Calculated properties

We ran r2SCAN+rVV10 on C18H16Cl4N2O2 in P-1 and found that its me* at 20° from the (100) plane normal is 0.58 m_e, its electron effective mass me* at 20° to [111] is 1.8 m_e and its electron effective mass m* along a direction tilted 13° from the reciprocal axis b* is 4.5 m_e.